First-principles data

According to PBEsol+D3(BJ), antiperovskite OPbSr3 (under biaxial strain of +2% in the (110) plane) has a softest optical mode frequency at q = 0 (negative if unstable) of 65.27 cm-1.
At the LDA level, AlCu (P4/mmm, no. 123) shows a softest optical mode frequency at q = 0 (negative if unstable) of 237.8 cm-1.
At the PBEsol level, AgHf2Pd3 (P4mm, no. 99) shows a softest optical mode frequency at q = 0 (negative if unstable) of 79.27 cm-1.
According to r2SCAN, SrCu2SiS3Se (P1) has a softest optical mode frequency at q = 0 (negative if unstable) of 45.47 cm-1, an average electronic part of the relative permittivity of 5.981 and a polarization-averaged long-wavelength refractive index of 2.446.